According to PBEsol with the coupling to phonons, LiRuAs (space group P4/nmm) has a Sommerfeld coefficient γ of 2.85 mJ/(mol K²).

According to PBEsol with the coupling to phonons, yttrium zirconium arsenide (YZrAs2) (space group R-3m, #166) has a Sommerfeld coefficient γ of 6.20 mJ/(mol K²).

At the PBEsol with the coupling to phonons level, zirconium telluride (Zr3Te2) (space group I4/mmm, #139) shows a Sommerfeld coefficient γ of 8.07 mJ/(mol K²).

According to PBEsol with the coupling to phonons, lanthanum gold antimonide (LaAuSb2) (space group P4/nmm, #129) has a Sommerfeld coefficient γ of 6.66 mJ/(mol K²).

At the PBEsol with the coupling to phonons level, calcium iridium silicide (CaIr2Si2) (space group I4/mmm, #139) shows a Sommerfeld coefficient γ of 3.92 mJ/(mol K²).

At the PBEsol with the coupling to phonons level, hafnium thallium sulfide (Hf2TlS) (space group P-6m2, #187) shows a Sommerfeld coefficient γ of 6.27 mJ/(mol K²).

According to PBEsol with the coupling to phonons, titanium molybdenum boride (TiMo2B4) (space group Immm, #71) has a Sommerfeld coefficient γ of 8.24 mJ/(mol K²).

At the PBEsol with the coupling to phonons level, SrNiSn2 (space group Cmcm) shows a Sommerfeld coefficient γ of 7.30 mJ/(mol K²).

According to PBEsol with the coupling to phonons, YPd2Al3 intermetallic (space group P6/mmm, #191) has a Sommerfeld coefficient γ of 8.03 mJ/(mol K²).

According to PBEsol with the coupling to phonons, titanium oxide (Ti3O) (space group P-31m, #162) has a Sommerfeld coefficient γ of 10.73 mJ/(mol K²).

At the PBEsol with the coupling to phonons level, strontium lanthanum copper antimonide (SrLaCu2Sb2) (space group P-3m1, #164) shows a Sommerfeld coefficient γ of 7.70 mJ/(mol K²).

At the PBEsol with the coupling to phonons level, BaAgIn2Bi intermetallic (space group I4mm, #107) shows a Sommerfeld coefficient γ of 6.70 mJ/(mol K²).

At the PBEsol with the coupling to phonons level, lithium germanide (Li5Ge2) (space group R-3m, #166) shows a Sommerfeld coefficient γ of 3.01 mJ/(mol K²).

At the PBEsol with the coupling to phonons level, CrB-type YGe shows a Sommerfeld coefficient γ of 2.84 mJ/(mol K²).

At the PBEsol with the coupling to phonons level, Ra3Sr intermetallic (space group Pm-3m, #221) shows a Sommerfeld coefficient γ of 19.92 mJ/(mol K²).

According to PBEsol with the coupling to phonons, barium lanthanum silicide (BaLaSi4) (space group I-4m2, #119) has a Sommerfeld coefficient γ of 10.19 mJ/(mol K²).

At the PBEsol with the coupling to phonons level, CuSe2 (space group Pnnm) shows a Sommerfeld coefficient γ of 4.99 mJ/(mol K²).

According to PBEsol with the coupling to phonons, niobium nitride (Nb2N3) (space group P-4m2, #115) has a Sommerfeld coefficient γ of 4.42 mJ/(mol K²).

At the PBEsol with the coupling to phonons level, zirconium niobium nitride (Zr3NbN4) (space group Pm-3m, #221) shows a Sommerfeld coefficient γ of 15.83 mJ/(mol K²).

According to PBEsol with the coupling to phonons, CaLaMg2 intermetallic (space group Fm-3m, #225) has a Sommerfeld coefficient γ of 15.73 mJ/(mol K²).

At the PBEsol with the coupling to phonons level, ScAg2Al intermetallic (space group Fm-3m, #225) shows a Sommerfeld coefficient γ of 5.07 mJ/(mol K²).

At the PBEsol with the coupling to phonons level, Ti4NbC4N (space group R-3m) shows a Sommerfeld coefficient γ of 9.28 mJ/(mol K²).

According to PBEsol with the coupling to phonons, LuTl intermetallic (space group Pm-3m, #221) has a Sommerfeld coefficient γ of 6.34 mJ/(mol K²).

At the PBEsol with the coupling to phonons level, NaAu intermetallic (space group R-3m, #166) shows a Sommerfeld coefficient γ of 1.69 mJ/(mol K²).

According to PBEsol with the coupling to phonons, strontium ruthenium antimonide (SrRu2Sb2) (space group I4/mmm, #139) has a Sommerfeld coefficient γ of 4.90 mJ/(mol K²).

According to PBEsol with the coupling to phonons, Ag3GeTe4 (space group I-42m) has a Sommerfeld coefficient γ of 13.75 mJ/(mol K²).

At the PBEsol with the coupling to phonons level, LuYHg2 intermetallic (space group Fm-3m, #225) shows a Sommerfeld coefficient γ of 10.30 mJ/(mol K²).

At the PBEsol with the coupling to phonons level, lanthanum rhodium hydride (LaRhH3) (space group Pm-3m, #221) shows a Sommerfeld coefficient γ of 5.95 mJ/(mol K²).

According to PBEsol with the coupling to phonons, CuGaAl (space group F-43m) has a Sommerfeld coefficient γ of 2.54 mJ/(mol K²).

At the PBEsol with the coupling to phonons level, SrLaTl2 (space group Fm-3m) shows a Sommerfeld coefficient γ of 14.27 mJ/(mol K²).

According to PBEsol with the coupling to phonons, LuZrTcBe (space group P4mm) has a Sommerfeld coefficient γ of 10.06 mJ/(mol K²).

According to PBEsol with the coupling to phonons, Hf2SnN MAX phase (space group P63/mmc) has a Sommerfeld coefficient γ of 5.05 mJ/(mol K²).